{"formula": "H2OSi", "sg": "R-3, No. 148", "xc": "r2SCAN+D4", "volume of the conventional unit cell (hexagonal axes, Z = 18) [Å³]": 1032, "volume per atom [Å³]": 14.33}